Formula  Space group  Case  Functional  Remark  Result
Sb$_{4}$SeTe$_{5}$  Imm2  at 3 GPa  PBEsol  doubtful: it relaxed to a cell whose proportions differ from the given one's by over 8%  atomic volume 28.1 A^3/atom
Sr2CaSnSe4  P2/m  -  r2SCAN+rVV10  -  E$_{form}$ -1.85 eV per atom
CaBi$_{6}$V$_{4}$O$_{20}$ (calcium bismuth vanadium oxide)  P$\bar{1}$  point defect Sn$_\text{Bi}$, site 2i at 0.2 0.71 0.67  r2SCAN with HSE06 band edges  -  ZPL for capture of a valence-band hole (initial charge state -1) 2.02 eV; structural relaxation energy after a defect of charge -1 captures a hole 0.99 eV; mean energy of the phonons coupled to hole capture by a centre of charge -1 48 meV; lower-bound estimate of the Huang–Rhys parameter S for hole trapping in charge state -1 20.6; classical NMP hole-capture barrier (initial charge state -1) 0.27 eV; luminescence band maximum for radiative capture of a hole by the defect with charge -1 1.04 eV
KPdCl$_{3}$ (potassium palladium chloride)  C2/m  -  r2SCAN+rVV10  -  calculated electronic band gap 1.65 eV